Computed values

When electrons as charge carriers in B$_{2}$KO$_{6}$Sb [Cc, #9] is calculated with r2SCAN + SOC, the Seebeck coefficient α for a doping density of 1e+18/cm³ at 900 K is -584 uV/K, the Seebeck coefficient α for a doping density of 1e+19/cm³ at 900 K is -386 uV/K, the Seebeck coefficient α for a doping density of 1e+20/cm³ at 900 K is -198 uV/K and the Seebeck coefficient α for a doping density of 1e+21/cm³ at 900 K is -66 uV/K.